First-principles data

At the SevenNet-l3i5+D3(BJ) (machine-learned potential) level, Pb2SiGeO8 [Pm] shows a conventional cell volume of 135.2 Å³ and a number of formula units Z of 1.
At the PET-OMAD-S (machine-learned potential) level, Sn2Ge5Se7 [C2/m, no. 12] shows a unit cell volume (Z = 2) of 640.1 Å³.
According to DFT (r2SCAN), Fe5AlSi4 [P4/mmm, no. 123] has a conventional cell volume (10 atoms) of 103.6 Å³.
According to MACE-MPA-0 (machine-learned potential), TmMn2Ge2 [I4/mmm, no. 139] has a unit cell volume of 165.8 Å³ and a number of atoms in the cell of 10.